DFT (r2SCAN) run on BiAl(PO4)2 in C2/m finished: modulus of rigidity (G) = 69.4 GPa, Young's modulus E = 172 GPa, Poisson ratio = 0.24, crystallographic density Dx = 5.04 g/cm^3, B = 101 GPa, universal anisotropic index = 0.64
G0W0@r2SCAN, with r2SCAN's spin-orbit correction run on Tl4Ge8S3 in R-3m, wavelength: 850, thickness: 1500, diameter: 20, bias: 2, gap: G0W0, bands: hse06 finished: calculated photodiode Eg = 0.69 eV